- rubidium thallium chloride RbTl₃Cl₄ in No. 65: r2SCAN+rVV10 electron density-of-states effective mass 0.76 m0, Nc at 300 K 1.6e+19 per cm³, energy offset of the second conduction band from the first 0.30 eV, mh* 0.49 m0, DOS effective mass m*_DOS (holes) 0.74 m0, Nv at 300 K 1.6e+19 per cm³